* Mn2PtReF12 (R-3): r²SCAN+U unit-cell volume (hexagonal axes) 651.8 Å³, number of formula units Z 3, volume per atom 13.58 Å³
* BiAgSr₂ (Pm3̄m): DFT (r2SCAN) cell volume V (Z = 4) 521.7 Å³
* GeC₇ (P4̄3m): PET-OMAD-S (machine-learned potential) conventional cell volume 56.55 Å³, number of formula units Z 1
* Al₄W (Cm): vdW-DF3-opt2 volume of the unit cell (Z = 6) 480.6 Å³, volume per atom 16.02 Å³